Computed values

[r2SCAN] NaLu2AuO4 [P-3m1]: formation energy from the elements = -2.73 eV per atom
[r2SCAN+SOC] TaSi2C3 [P3m1]: formation energy from the elements = -0.10 eV per atom
[r2SCAN] PaNpCo2 [P222_1]: formation energy from the elements = -0.07 eV per atom
[r2SCAN] Ca2PbMoO6 [R3]: formation energy from the elements = -2.50 eV per atom
[r2SCAN] Li3Ge4Br11 [P-1]: formation energy from the elements = -0.95 eV per atom
[r2SCAN+rVV10] ordered Cs0.25Li0.75F [P4/nmm]: formation energy from the elements = -3.08 eV per atom
[PBE] KLaPdO3 [C2/m]: formation energy from the elements = -1.97 eV per atom
[r2SCAN+rVV10] KNi3Se6 [P-31m]: formation energy from the elements = -0.48 eV per atom